Calculations on ordered Cu3Ga0.5Al0.5 (Fm-3m, cubic) with DFT-r2SCAN yield a calculated energy gap of 0.00 eV. Calculations on Na3CuSeCl2 (P6_3/mmc, hexagonal) with r2SCAN+rVV10 yield a calculated energy gap of 1.00 eV.